Calculated properties

Q: What does r²SCAN+rVV10 with HSE06 band edges give for the R-3m AgInO2 (11-20)/P-3m1 HfS2 (0001) interface?
A: The valence band discontinuity ΔEv (positive if higher in the film) is 0.77 eV and the conduction band discontinuity ΔEc (positive if higher in the film) is 0.54 eV.

Task: estimate the r²SCAN+rVV10 with HSE06 band edges result for the P63/mmc BaAgSb (0001)/P63/mmc InSe (0001) interface.
Answer: valence band discontinuity ΔEv (positive if higher in the film) 1.17 eV and conduction band discontinuity ΔEc (positive if higher in the film) 0.41 eV

Task: estimate the r²SCAN+rVV10 with HSE06 band edges result for the Pm-3m Ca3PN (110)/F-43m AlP (110) interface.
Answer: valence band discontinuity ΔEv (positive if higher in the film) 1.64 eV and conduction band discontinuity ΔEc (positive if higher in the film) 0.99 eV

Q: What does r²SCAN+rVV10 with HSE06 band edges give for P212121 BaSiO3(001) on P-3m1 CaMg2Bi2(0001), fit 2?
A: The valence band discontinuity ΔEv (positive if higher in the film) is -5.06 eV and the conduction band discontinuity ΔEc (positive if higher in the film) is 0.829 eV.